First-principles data

- Sc4FeRh3 [I4/mmm, No. 139], neutral scandium antisite on the rhodium site (Sc_Rh) (site 2 of 2), 32-atom cell: HSE (remark: doubtful: the average over energy may be far from the value at the Fermi level itself, and can even change the other way) DOS within ~0.4 eV of EF 0.306 states/eV per atom
- BaLa2Mg3 [P4/mmm, No. 123]: r²SCAN colour parameter L* 80, CIELAB red-green coordinate a* -4, yellowness (b*) 3, chroma in the CIE L*a*b* colour space 5
- MnCuS2 [R-3m, No. 166]: MVS theoretical E_gap 0.00 eV
- Ti3Ni4Bi2Sb2 [I-42m, No. 121], electron carriers: HSE06 + SOC thermoelectric power (TEP) at 600 K with doping of 1e+18 per cubic centimetre -525 uV/K, thermoelectric power (TEP) at 600 K with doping of 1e+19 per cubic centimetre -454 uV/K, thermoelectric power (TEP) at 600 K with doping of 1e+20 per cubic centimetre -265 uV/K, thermoelectric power (TEP) at 600 K with doping of 1e+21 per cubic centimetre -108 uV/K
- Ga7S10 [R32, No. 155], at 600 K: r²SCAN frequency below which phonons contribute 50% of κL 32 1/cm, frequency below which phonons contribute 90% of κL 61 1/cm
- Rb2KAlF6 [Fm-3m]: r²SCAN hull distance 0.0 meV/atom, cohesion energy 4.57 eV atom⁻¹, calculated density 3.60 g cm⁻³ [experiment: density 3.554 g/cm³ (elpasolite, single crystal, 293 K, X-ray density, single-crystal X-ray diffraction)]
- La2CuFeO5 [P-6m2, No. 187]: r2SCAN+U modulus of elasticity in shear 28 GPa, Young's modulus of elasticity 78 GPa
- Sc2TiAl3 [P63/mmc, No. 194]: r²SCAN largest spin magnetic moment in an atom-centered sphere 0.47 Bohr magnetons
- Mg4P2O [I4/mmm, No. 139]: r²SCAN B0 91 GPa
- 4H hexagonal Ag, dilute Al impurity: r²SCAN (remark: it replaces Ag) impurity solution energy relative to its pure element -0.15 eV, heat of solution ΔH_sol at the solubility limit 0.16 eV, relaxation volume ΔV_rel -2.6 Å³ per solute atom
- junction between LaScO3 and KTaO3, coherently strained to (001)-oriented BiSc0.75Lu0.25O3: a dielectric-dependent hybrid + SOC valence band offset ΔEv (positive if lower in the second layer) -0.078 eV, theoretical band gap Eg of the first layer 6.160 eV, theoretical band gap Eg of the second layer 3.623 eV
- Pb2VO(PO4)2 [P21/c]: r2SCAN+U electron effective mass mn* (density of states) 13 m₀, Nc at 300 K 1.1e+21 cm⁻³, separation between the lowest conduction band and the next one of the same spin 0.00 eV, effective mass of holes 19 m₀, hole DOS mass mdh 11 m₀, effective density of states at the valence band edge at 300 K 8.6e+20 cm⁻³